Computed values

* ordered PtI₀.₅Br₁.₅ (P1), -1% biaxial strain parallel to (001): PET-MAD-S 1.6 (machine-learned potential) energy relative to the unstrained cell 0.335 meV/atom, mean in-plane stress, positive in tension -0.176 GPa
* RhZn₃Sb₃ (P6₃/mmc): r2SCAN+rVV10 net magnetic moment 0.00 μB/atom
* Na₂MgRh₂O₆ (C2/m): DFT-HSE06 computed least direct gap 0.92 eV
* Fe₃PdP₂ (Pmc2₁): DFT-r2SCAN formation energy -0.33 eV/atom
* Y2MgIrO6 (R3): DFT-HSE06 computed band gap 1.54 eV
* Mg₃Sb₂(0001) [P3̄m1] with a NbRh₃(100) [Pm3̄m] overlayer: r2SCAN+rVV10 shortest distance across 2.54 Å, interface dipole 2.02 eV
* FrHgSbTe3 (P21/m): r2SCAN+rVV10 mean Bader charge (Fr) 0.78 e, mean Bader charge (Hg) 0.12 e, mean Bader charge (Sb) 0.69 e, mean Bader charge (Te) -0.53 e
* Ba2CuP2 (Cmc21): DFT-r2SCAN volume 29.5 Å³/atom
* TbB3O6 (Pbcn): DFT-r2SCAN mean on site force constant (Tb) 214 N/m, mean on site force constant (B) 594 N/m, mean on site force constant (O) 400 N/m
* RbTlMgF₄ (I4mm): DFT-r2SCAN rms displacement at 298 K (Rb, c) 0.124 Å, rms displacement at 298 K (Rb, perpendicular to c) 0.120 Å, rms displacement at 298 K (Tl, c) 0.128 Å, rms displacement at 298 K (Tl, perpendicular to c) 0.135 Å, rms displacement at 298 K (Mg, c) 0.104 Å, rms displacement at 298 K (Mg, perpendicular to c) 0.090 Å
* CdAl4Sb4S (R3m), electrons: HSE06 + SOC highest power factor over relaxation time (600 K) 13 ×10¹⁰ W/(m K² s), highest power factor over relaxation time (900 K) 30 ×10¹⁰ W/(m K² s)
* VGaAl₂ (I4/mmm): DFT-r2SCAN resistivity at 300 K (a) 17 μΩ cm, resistivity at 300 K (c) 28 μΩ cm